Calculated properties

compound; symmetry; theory; result
Hg2STe; R3m, rhombohedral; LDA; "conventional cell volume (hexagonal axes) 696.7 Å³; number of formula units Z 6"
SrOHI; Pnma, orthorhombic; r2SCAN; "cell volume 357.6 Å³; number of formula units Z 4"